crystal; space group; case; theory; Sommerfeld coefficient γ [mJ/(mol K²)]
GaMoNbTi; P4mm, no. 99; -; PBEsol+DMFT; 4.628
Ni2In3Sb; Fmm2; -; PBEsol+DMFT; 8.448
Sc3AgRh2Ge3; Amm2; -; PBEsol+DMFT; 10.719
Ni4Zr3Ge4; Immm, no. 71; +2.4% biaxial strain in the (001) plane; PBEsol+DMFT; 6.15
V2LaSi2C; P4/mmm, no. 123; -; PBEsol+DMFT; 12.900
CoZn6Pd; P4/mmm; at 15 GPa; PBEsol+DMFT; 10.624
In3Ni2; P-3m1, no. 164; -2.4% uniaxial strain along [0001]; PBEsol+DMFT; 4.775
Ni2PtCo5; I4/mmm, no. 139; -; PBEsol+DMFT; 196.72
Au3Pd; Pmm2, no. 25; -; PBEsol+DMFT; 2.596
V3TaTe8; R-3m, no. 166; two-dimensional crystal, 2 layers; PBEsol+DMFT; 128.5
Ni3Rh; Pm-3m, no. 221; -; PBEsol+DMFT; 30.756
SrMgPd2Si2; P-3m1; -; PBEsol+DMFT; 5.688